According to r2SCAN, AgB₄O₆F (space group C2, #5) has a formation energy per atom of -2.3 eV/atom.
According to r2SCAN, Y₄ZnSe₂S (space group P2/m, #10) has a number of electrons in occupied 4d states per Y atom of 2.2, a band center ε_4d − EF of occupied Y states of -2.76 eV, a number of electrons in occupied 3d states per Zn atom of 9.9, a band center ε_3d − EF of occupied Zn states of -7.23 eV, a number of electrons in occupied 4p states per Se atom of 4.6 and a band center ε_4p − EF of occupied Se states of -4.64 eV.
According to r2SCAN+rVV10, the Y-Mn-Bi compound Y₆MnBi₂ (space group P6̄2m, #189) has a shear modulus μ of 36 GPa and an elastic modulus (E) of 88 GPa.
According to r2SCAN+rVV10 and r2SCAN, Ag₂CdSiTe₃S (space group Cm, #8) has a largest longitudinal component of the piezoelectric stress tensor in any direction of 0.25 C/m², a largest longitudinal piezoelectric modulus d of 6.0 pC/N, a largest shear piezoelectric strain coefficient of 9.4 pC/N, a magnitude of the hydrostatic piezoelectric strain constant of 0.9 pC/N, a max. longitudinal piezo voltage constant g of 60.3 mV m/N and a maximum thickness-mode electromechanical coupling coefficient k_t² of 0.9 %.
At the PBEsol level, CuAl2-type CuIn₂ (remark: without LO-TO splitting) shows a maximum zone-center phonon frequency (no LO-TO splitting) of 172 cm^-1.
According to HSE06, Ruddlesden-Popper Sr₂SnO₄ (space group I4/mmm, #139) (at 6 GPa) has a me* of 0.36 m₀.
According to SOGGA, the Pt-Li compound Pt₈Li (space group I4/mmm, #139) has a computed VBM–CBM gap of 0.0 eV.
According to r2SCAN, the (001) surface plane of hashemite (BaCrO₄) (outermost layer O, subsurface O and Ba) has an outward relaxation of surface O atoms relative to the slab center of 0.03 Å.
At the TM level, cadmium indium vanadium arsenide (Cd₂InVAs₄) (space group I4̄, #82) ((001) in-plane biaxial strain of +0.75%) shows an electronic DOS in a window of about ±0.2 eV centered on the Fermi energy of 0.119 states/eV per atom.
According to DD-PBE0, CsMg₄PAs₂ (space group P4/mmm, #123) ((100) in-plane biaxial strain of +2%) has a computed smallest direct gap of 2.236 eV.
According to r2SCAN+rVV10, Fm3̄m MgO(100)/P4/nmm BaHfN₂(001) has a work of separation per unit area of 0.725 J/m^2, a shortest interfacial contact distance of 2.32 Å and a potential step due to the interface dipole of 1.85 eV.
According to HSE06, AuSe₂O₅ (space group C2/c, #15) has a computed lowest direct bandgap of 1.86 eV and a computed energy gap including spin-orbit interaction of 1.83 eV.
At the r2SCAN level, CoAsTe (space group Pmn21) shows a bulk resistivity times mean free path along the axis where the product is largest of 90.8 ×10⁻¹⁶ Ω m².
At the r2SCAN level, praseodymium oxide (Pr₂O₃) (space group Ia3̄, #206) (calculated at 300 K) shows a force from third-order IFCs as % of that from second-order IFCs at classical thermal displacements of 16, a percent 4-phonon contribution to τ⁻¹ of heat-carrying phonons of 3 and a wave-like tunneling share of κL in percent of 8.
According to r2SCAN+rVV10, Cs₂SnI₅Cl (space group I4mm, #107) has a me* of 0.27 m₀.
According to SevenNet-l3i5+D3(BJ) (machine-learned potential), Ge₂H₇N₃O₂ (space group P1̄, #2) has a formation energy per atom of -0.1 eV/atom.
At the r2SCAN level, the Ca-Au-Ga-Al compound CaAuGaAl (space group C2/m, #12) shows a reflectivity at 450 nm of 57 %, a reflectivity at 550 nm of 55 %, a reflectivity at 633 nm of 56 % and a reflectivity at 650 nm of 56 %.
According to r2SCAN, Mg3Pd4Ga (space group I4/mmm) has a stiffness matrix element C11 of 173 GPa, a stiffness matrix element C12 of 61.5 GPa, a stiffness matrix element C13 of 114 GPa, a stiffness matrix element C33 of 119 GPa, a stiffness matrix element C44 of 69.8 GPa and a stiffness matrix element C66 of 7.7 GPa.
According to r2SCAN, zirconium silver telluride (Zr₆AgTe₂) (space group P6̄2m, #189) has a DOS at EF of 0.52 per eV per atom.
At the SCAN level, the Ta-Co-Cu compound TaCo₂Cu (space group P4/mmm, #123) shows a formation energy per atom of -0.1 eV/atom.
At the HSE06 level, chalcopyrite CaGeN₂ shows a computed VBM–CBM gap of 3.9 eV.
At the r2SCAN level, zinc hafnium titanium oxide (Zn₁₅Hf₁₆TiO₄₈) (space group P1, #1) shows a theoretical density of 8.21 g/cm3, an energy above the convex hull of competing phases of 94 meV/atom and a cohesive energy Ec of 6.20 eV/atom.
At the r2SCAN level, the Ba-Sr-Pd compound BaSrPd₂ (space group Amm2, #38) shows a number of electrons in occupied 5p states per Ba atom of 6.0, a band center ε_5p − EF of occupied Ba states of -13.52 eV, a number of electrons in occupied 4d states per Pd atom of 9.7 and a band center ε_4d − EF of occupied Pd states of -2.35 eV.
At the r2SCAN level, strontium iridium indium germanide (Sr₃IrIn₃Ge₂) (space group P6̄2m, #189) shows a bulk resistivity times mean free path along the axis where the product is largest of 37.6 ×10⁻¹⁶ Ω m².
At the r2SCAN+U level, CeP5O14 (space group P1) shows an energy separation between the spin-up and spin-down valence band maxima of 2.81 eV and an opposite-spin CBM relative to the overall CBM of 0.87 eV.
At the r2SCAN level, NdZnPO (space group R3̄m, #166) shows a static dielectric constant ε0 of 18.
According to PET-OMat-S (machine-learned potential), 4H-ZnS (space group P63mc) (+2.4% uniaxial strain along [11-20], other dimensions held) has a strain energy of 4.248 meV/atom and an axial stress under uniaxial loading (tensile positive) of 2.721 GPa.
According to r2SCAN with HSE06 band edges, Sn on the Bi site in Bi₄Ge₃O₁₂ (space group I4̄3d, #220) has an emission FWHM at 300 K for electron capture in charge state 0 of 0.64 eV.
At the r2SCAN+U level, the (10-11) surface of Sc3VO6 (space group R-3) (ending in half a plane of V over O) shows a computed surface band gap of 1.39 eV.
According to HSE06, Li on the Zn site in mercury zinc selenide (HgZn₂Se₃) (space group Cc, #9) (position 4a, x/a = 0.0, y/b = 0.25, z/c = 0.51) has an acceptor level (-/0) above Ev of 0.04 eV and an acceptor level (-/0) below Ec of 1.40 eV.
At the r2SCAN level, the Sc-Cu-Zn compound ScCuZn₁₁ (space group C2/m, #12) shows a minimum Cu–Zn interatomic distance of 2.50 Å, a minimum Zn–Zn interatomic distance of 2.50 Å and a minimum Sc–Zn interatomic distance of 3.03 Å.
At the r2SCAN+rVV10, against HSE06's band edges level, a Cu interstitial in Mg₂TeSe (space group R3m, #160) shows a donor energy level below the bottom of the conduction band of 0.61 eV and a depth of the deepest CTL from the closest band edge of 0.61 eV.